Task: estimate the GGA-PBEsol result for Fe2NiPZn [No. 123] (remark: not the ground state).
Answer: E_f 0.21 eV per atom